Calculated properties

Sc8CoAl2 in Immm was studied in r²SCAN, where its electronic DOS at the Fermi energy equals 0.78 per eV per atom. YFeF6 in C2/m was studied in r2SCAN+U+rVV10, where its E_exf per unit area equals 23.6 meV/Å^2, its E_exf per atom equals 78 meV atom⁻¹, its ionisation energy of the monolayer equals 9.38 eV and its electron affinity of an isolated layer equals 5.40 eV. Cu5ZnIn2 in P4/mmm was studied in r²SCAN, where its plasma energy equals 8.51 eV, its vF,rms equals 13.2 ×10⁵ m/s, its interconnect figure of merit ρλ equals 9.10 ×10⁻¹⁶ Ω m², its ωp,min equals 8.21 eV, its largest intraband plasma frequency equals 8.65 eV and its ρλ along the most favorable axis equals 8.80 ×10⁻¹⁶ Ω m². AgBi2Se3Cl in P2_1/m was studied in r2SCAN with spin–orbit coupling (remark: The undoped crystal's own electrons and holes change the coefficient by 10 μV/K or more up to 10¹⁸ per cm³ at 600 K and up to 10¹⁹ at 900 K, and the second set's often at heavier doping and lower temperature too. Those values hang on the gap, and on giving electrons and holes the same relaxation time. r2SCAN usually makes a gap too narrow. HSE06 gives these bands a gap of 0.81 eV), where its σ/τ (no doping, third principal direction, T = 300 K) equals 9.4e-05 ×10¹⁸ per Ω m s, its σ/τ (no doping, third principal direction, T = 600 K) equals 0.042 ×10¹⁸ per Ω m s and its σ/τ (no doping, third principal direction, T = 900 K) equals 0.40 ×10¹⁸ per Ω m s. TiNbZn2 in P4/mmm (+2% uniaxial strain along [100], other dimensions held) was studied in OFR2, where its calculated energy band gap equals 0.00 eV. Within PET-OMat-S (machine-learned potential), MgBeSn2P2As2 in P1 (+3% biaxial strain in the (001) plane) is found to have a lowest ω_opt(Γ) (< 0 if imaginary) of 78.88 cm⁻¹. NaInCl3 in R3 was studied in r2SCAN+rVV10 shifted to the HSE06 gap, where its long-wavelength refractive index equals 1.83, its high-frequency dielectric constant equals 3.33, its 589 nm refractive index equals 1.89, its long-wavelength Δn equals 0.005, its birefringence at 589 nm equals 0.001 and its constringence equals 17. Ba3Ca2Bi4 in C2/m was studied in r2SCAN+rVV10, where its real part of the dielectric function at 633 nm equals 17 and its optical dielectric constant (imaginary part, 633 nm) equals 7.4. YMg3(AsO4)(SO4)3 in P-4m2 was studied in r²SCAN, where its magnetic moment equals 0.00 μB per atom. Within mBJ, Y2BiSbO8 in Cmmm is found to have a calculated energy band gap of 1.63 eV. Within r²SCAN, CaTa6C3S6 in C2/m (remark: metallic, and in good metals electrons carry most of the heat) is found to have a K/G of 1.63, a speed of sound (longitudinal) of 4.65 km/s, a transverse sound velocity of 2.70 km/s, an average sound velocity of 3.00 km/s, a Debye characteristic temperature of 346 K and a minimum lattice thermal conductivity of 0.84 W m-1 K-1. A nearest-neighbor Si_Hf–Ta_Hf pair in monoclinic HfO2 in P2_1/c was studied in HSE (remark: some electrons of Si_Hf–Ta_Hf(-2) may be the host's own), where its charge-state transition level (1-/2-) referenced to the VBM equals 5.09 eV and its charge-state transition level (1-/2-) under the CBM equals 0.60 eV. Within PET-OMat-S (machine-learned potential), MgPb2Ge2S5 in R3m (on the lattice of MgPb2Sn2S5) is found to have a lowest ω_opt(Γ) (< 0 if imaginary) of -67.05 cm⁻¹. When In0.5Al0.5N (alloy, wurtzite, P63mc) is measured, the optical gap is 2.56 eV (film, sputtered on sapphire, degenerate n-type 10^20-10^21 cm-3, Burstein-Moss shifted). Within GGA-PBEsol, ordered In0.5Al0.5N in P3m1 (+0.5% biaxial strain in the (11-20) plane) is found to have a calculated smallest direct gap of 0.888 eV. Holes in Ca2BN2H in Pnma was studied in r2SCAN with spin–orbit coupling, where its highest power factor normalised by the relaxation time at 600 K equals 24 ×10¹⁰ W/(m K² s) and its highest power factor normalised by the relaxation time at 900 K equals 32 ×10¹⁰ W/(m K² s). Within r2SCAN+U+rVV10, Rb4MnSbCl12 in P4/mmm is found to have a hole effective mass in the ab plane of 4.8 m_0. Within r2SCAN and r2SCAN+rVV10, NaCdSb in Pnma is found to have a high-frequency dielectric constant of 13.7, an ionic contribution to the dielectric constant of 8.83, an index of refraction of 3.70, a double refraction of 0.440, a reflectivity below the band gap of 0.331 and an electronic polarizability of 15.3 Å³ per formula unit. Mn3Al in Pmmm was studied in r²SCAN, where its unscreened plasma energy of the conduction electrons equals 2.63 eV, its unscreened plasma energy (minimum over polarisation directions) equals 1.41 eV, its ħω of the lowest plasmon equals 15.84 eV, its negative of the ratio of the real to the imaginary part of the permittivity at 633 nm equals 0.07, its fraction of incident sunlight absorbed by an opaque specimen equals 42 % and its luminous transmittance T_lum for a 10 nm thin film equals 22 %. Within r²SCAN, VRh2Pt in Amm2 is found to have a spectral reflectance R(λ) at 450 nm of 73 %, a spectral reflectance R(λ) at 550 nm of 72 %, a spectral reflectance R(λ) at 633 nm of 71 % and a spectral reflectance R(λ) at 650 nm of 70 %. Within HSE, TlCeP2S6 in P2_1/c is found to have a calculated energy band gap of 3.51 eV. Within r²SCAN, Sr2Rh4Ge3Sb in P-4m2 is found to have an electronic DOS at the Fermi energy of 0.48 per eV per atom. Within r²SCAN, Zr5VAu2 in P-4m2 is found to have a calculated energy band gap of 0.00 eV. Ni2RuRh5 in I4/mmm was studied in r²SCAN, where its local magnetic moment on Ni equals 1.02 Bohr magnetons and its local magnetic moment on Ru equals 1.21 Bohr magnetons. Within r²SCAN, Fe2Rh3Ir3 in Pmmm is found to have a mean atomic volume of 13.6 Å³ per atom. Pd5Al in P4/mmm was studied in GGA-PBEsol, where its phonon resistivity ρph perpendicular to c at room temperature equals 9.905 μΩ cm, its ρc (phonon-limited, 300 K) equals 13.97 μΩ cm, its electron-phonon coupling parameter equals 0.318 and its electron MFP at room temperature equals 11.51 nm. Within r2SCAN+rVV10, AgInZrTe4 in Cm is found to have a density of 6.35 g cm⁻³, an energy relative to competing phases of 64 meV atom⁻¹, a cohesive energy of 3.69 eV/atom and a D(EF) of 0.18 per eV per atom. Within r2SCAN+rVV10 shifted to the HSE06 gap, USeBr in P-1 is found to have a long-wavelength refractive index of 2.49, a high-frequency dielectric constant of 6.18, a 589 nm refractive index of 2.88, a long-wavelength Δn of 0.184, a birefringence at 589 nm of 0.346 and an energy at which direct absorption first reaches 1 per micrometre of 1.80 eV. Within r2SCAN with HSE06 band edges, the Hf_Y defect in Y2S3 in Pnma (site 4c at 0.01 0.25 0.19, in the growth that favours it most) is found to have a formation energy (EF = Eg/2) of -0.63 eV. ordered Mg0.5Hg0.5Se in Pmn2_1 was studied in r²SCAN, where its ΔEf equals -0.85 eV/atom. Within B3LYP, RbNa2CuSe2 in I4mm is found to have a calculated energy band gap of 3.07 eV. C6H4BF3O2 in P2_1/c was studied in r2SCAN+rVV10, where its distance to the convex hull equals 353 meV atom⁻¹, its cohesive energy equals 5.25 eV/atom and its density equals 1.92 g cm⁻³. NaBiTe2 in R-3m was studied in HSE12, where its mean atomic volume equals 32.7 Å³ per atom.